First-principles data

* cubic LaYInGa in F-43m, cubic: r²SCAN partial DOS of La 5d states at EF per eV and La atom 0.51, partial DOS of La 4f states at EF per eV and La atom 0.091, partial DOS of Y 4d states at EF per eV and Y atom 0.56, partial DOS of In 5s states at EF per eV and In atom 0.041, partial DOS of In 5p states at EF per eV and In atom 0.25, partial DOS of Ga 4s states at EF per eV and Ga atom 0.054